## KIF5(HF2) (space group Amm2)
r2SCAN results
net moment: 0.00 μB/formula unit

## rhombohedral LiSnSe2 (space group No. 166)
HSE06 results
total spin moment per formula unit: 0.00 μB

## AgGa2As (space group P3)
r2SCAN+rVV10 results
total spin moment per formula unit: 0.00 μB

## fluorite-type chromium(IV) oxide (space group No. 225)
LDA results
remark: another spin order may be lower
net magnetic moment: 2.00 μB per formula unit

## rhombohedral IrCo (space group No. 166)
LDA results
remark: doubtful; other calculations of this phase find no net moment
total magnetic moment: 1.06 μB per formula unit

## Pt5InSi (space group P4/mmm)
PBEsol results
total magnetization: 0.00 μB per formula unit

## rhombohedral Rb3Ce3MgSe8 (space group No. 166)
r2SCAN+rVV10 results
net magnetic moment: 1.00 μB/formula unit

## hexagonal Cr2Nb2C3Sn (space group No. 194)
PBE results
remark: another spin order may be lower
total magnetic moment: 3.27 μB/formula unit

## SrAu2Al2 (space group P4/nmm)
r2SCAN results
total magnetic moment: 0.00 μB/formula unit

## orthorhombic Ba2Co3S5 (space group No. 65)
r2SCAN results
remark: not the ground state; doubtful
magnetic moment: 6.15 μB/formula unit

## orthorhombic IrSbS (space group No. 29)
HSE06 results
total magnetic moment per formula unit: 0.00 μB

## CsCeCdSe3 (space group Cmcm)
vdW-DF3-opt2 results
total magnetization: 1.00 μB per formula unit

## Mo5O12F3 (space group P1)
r2SCAN+U results
net moment per formula unit: 0.00 μB

## tetragonal K2SrFeO4 (space group No. 82)
r2SCAN+U results
total magnetization: 0.00 μB per formula unit

## honeycomb sodium iridate
PBE results
remark: in its own antiferromagnetic order
magnetic moment per formula unit: 0.00 μB

## MnTe (space group F-43m)
r2SCAN results
remark: other calculations of this phase find no net moment
magnetic moment per formula unit: 5.0 μB

## monoclinic Hf2Fe7 (space group No. 12)
r2SCAN results
total spin moment: 14.95 μB/formula unit

## hexagonal CsNdO2 (space group No. 194)
r2SCAN results
remark: 4f moments left out
magnetic moment per formula unit: 0.00 μB

## trigonal Mn2MoS2Se4 (space group No. 156)
HSE06 results
remark: another spin order may be lower
net moment: 6.00 μB/formula unit

## orthorhombic Fe4Pt3Mn (space group No. 47)
AM05 results
remark: another spin order may be lower
net moment: 16.00 μB/formula unit

## L10 TiGa
PBEsol results
total magnetization: 0.00 μB per formula unit

## cubic WMnCrAl (space group No. 216)
SCAN results
total magnetic moment per formula unit: 2.00 μB

## LiRhSe2 (space group R3m)
r2SCAN results
net magnetic moment: 0.00 μB/formula unit

## orthorhombic Co2TaTe2 (space group No. 55)
r2SCAN+rVV10 results
net magnetisation per formula unit: 0.00 μ_B